Computed values

SrInSn4 (space group Cmmm), start: r²SCAN / G0W0@r²SCAN / G0W0 electron lifetime at 2 eV: 8.3 fs / inelastic mean free path (IMFP) of 2 eV electrons from G₀W₀: 6.5 nm / inelastic lifetime τ of 2 eV holes in the G0W0 approximation: 7.1 fs / G0W0 hole inelastic mean free path at 2 eV: 5.4 nm / inelastic mean free path (IMFP) of 5 eV electrons from G₀W₀: 1.3 nm
Y2ZrN3 (space group P-3m1) / G0W0@r²SCAN / G0W0 electron lifetime at 2 eV: 5.7 fs / inelastic mean free path (IMFP) of 2 eV electrons from G₀W₀: 4.1 nm / inelastic mean free path (IMFP) of 5 eV electrons from G₀W₀: 1.2 nm / inelastic lifetime τ of 2 eV holes in the G0W0 approximation: 30.2 fs / G0W0 hole inelastic mean free path at 2 eV: 10.3 nm